Within r²SCAN+U+rVV10, Mo2OF8 (C2/m) is found to have an other spins edge below the valence band top of 3.06 eV and an other spins edge above the conduction band bottom of 0.93 eV. Within r²SCAN, Ni4Zn3Al (P4/mmm) is found to have a field gradient Vzz (Al) of -0.29 ×10²¹ V/m², a field gradient's asymmetry (Al) of 0.00, a quadrupole coupling size (Al) of 1.03 MHz and a highest NQR line (Al) of 0.310 MHz. Within r²SCAN+rVV10 with HSE06 band edges, orthorhombic AlGaN2(010) [wurtzite (10-10)]/monoclinic arsenic telluride (100) is found to have a valence offset (film less substrate) of -1.46 eV and a conduction offset (film less substrate) of 2.26 eV. double perovskite Ba2TmRuO6 was studied in r²SCAN, where its formation energy equals -2.8 eV per atom. Within HSE06 with spin-orbit coupling where it matters, at 300 K, MgSnSb2 (I-42d) is found to have a density-of-states mass of the electrons in HSE06 of 0.08 mₑ. Within r²SCANh, Ti2SnO6 (P-31m) (remark: without LO-TO splitting) is found to have a highest zone-center phonon frequency of 761 cm⁻¹. Within r²SCAN+rVV10, RbMgInBi2 (I-4m2) is found to have a theoretical band gap of 0.0 eV. NaY3SiS7 (P63) (at 600 K) was studied in r²SCAN, where its median free path (heat carriers) equals 12 nm, its median speed (heat carriers) equals 3.0 km/s and its median lifetime (heat carriers) equals 3.7 ps.